BeTiN2 [Pna21] | r²SCAN+rVV10 | net magnetic moment: 0.00 μB per atom
RuAgF6 [R-3, #148], [0001] axis strained uniaxially by +1.2% | PBEsol | net magnetic moment: 0.38 μB per atom
La5Mg4Cu [P4/mmm, #123] | r2SCAN | net magnetic moment: 0.03 μB per atom
BaCoInO4 [Pna21, #33] | r²SCAN+U | net magnetic moment: 0.57 μB per atom